Ag₃TaTe₄ (silver tantalum telluride) in P4̄3m by r2SCAN+rVV10 -> volume of the unit cell 256.3 Å³, number of formula units Z 1, volume per atom 32.04 Å³
NiTi₂Te₄ (nickel titanium telluride) in C2/m by PET-OMat-S (machine-learned potential) -> unit-cell volume 321.4 Å³, number of atoms in the cell 14
V4RhAu3 in I4/mmm by HSE (remark: doubtful: a missing or small moment may come from starting with too little spin, or none) -> cell volume (Z = 2) 232.0 Å³
L21 ScNi₂Ga by r²SCAN -> volume of the unit cell 214.6 Å³, number of atoms in the cell 16, volume per atom 13.41 Å³
Ca2LaCu2GaO7 in P1 by r²SCAN -> unit-cell volume (Z = 2) 330.2 Å³
LiZn intermetallic in Pmma by PET-OMAD-S (machine-learned potential) -> unit cell volume 57.22 Å³, number of formula units Z 2, volume per atom 14.30 Å³
MgGa2 in P6/mmm by GGA-PBEsol -> unit-cell volume 54.29 Å³, number of atoms in the cell 3, volume per atom 18.10 Å³
In₅Ge (indium germanide) in P2/m by r2SCAN+D3(BJ) -> unit-cell volume (Z = 1) 147.8 Å³